Calculated properties

In4AgTa5 (P4/mmm), under 8 GPa pressure by DFT-r2SCAN => n at 193 nm 1.985, imaginary refractive index (193 nm) 2.614